1. MnRuAs<sub>4</sub> (P2/m): r2SCAN (remark: other calculations of this phase find no net moment) net moment per formula unit 2.20 μB
2. Ca<sub>4</sub>IrO<sub>6</sub> (R-3c): r2SCAN (remark: the magnetic order is undecided) net moment per formula unit 1.00 μB
3. La<sub>3</sub>Th<sub>4</sub>Ga<sub>3</sub> (Im-3m): r2SCAN (remark: the magnetic order is undecided) net moment per formula unit 1.63 μB
4. CaCo<sub>2</sub>O<sub>3</sub> (Cmmm): r2SCAN (remark: another spin order may be lower) net moment per formula unit 4.70 μB
5. Co<sub>2</sub>Cu<sub>2</sub>Al (Imm2): PBEsol (remark: another spin order may be lower) net moment per formula unit 2.60 μB
6. CoFe<sub>3</sub>Ni<sub>4</sub> (P4/mmm): PBEsol net moment per formula unit 11.77 μB
7. LiBe2BO4 (Pmn21): r2SCAN net moment per formula unit 0.00 μB
8. PbZn<sub>31</sub>S<sub>32</sub> (P-43m): r2SCAN net moment per formula unit 0.00 μB